Calculated properties

According to r²SCAN-L, Mg$_{2}$CuAlS$_{4}$ (I$\bar{4}$2m) has a unit cell volume of 324.0 Å³ and a number of formula units Z of 2.

At the r2SCAN meta-GGA level, LiCeCd$_{6}$ (P4/mmm) shows a unit cell volume (8 atoms) of 179.3 Å³.

According to r²SCAN+rVV10, Hf$_{3}$SnO$_{8}$ (P1) has a unit cell volume of 138.8 Å³, a number of atoms in the cell of 12 and a volume per atom of 11.57 Å³.

According to r2SCAN meta-GGA, K3NaZn2Sn2 (Pm) has a unit cell volume of 266.4 Å³ and a number of formula units Z of 1.

At the DFT (PBEsol) level, TiSiSb (P4/nmm) shows a unit cell volume of 105.0 Å³, a number of formula units Z of 2 and a volume per atom of 17.49 Å³.

According to r2SCAN meta-GGA, In5AlN2Sb4 (Pm) has a unit cell volume (12 atoms) of 315.7 Å³.

At the MACE-MPA-0+D3(BJ) (machine-learned potential) level, LuTaO$_{4}$ (I4$_{1}$/a) shows a unit cell volume of 283.3 Å³ and a number of atoms in the cell of 24.

At the DFT-LDA level, Mo6AlSi (Pm-3) shows a unit cell volume of 114.6 Å³ and a number of atoms in the cell of 8.